tetragonal Mg2YCu2 in I4/mmm, no. 139 by DFT-PBEsol -> unit-cell volume (Z = 2) 190.5 Å³
rhombohedral Sr2AsI in R-3m, no. 166 by HISS -> volume of the unit cell (hexagonal axes, 12 atoms) 433.1 Å³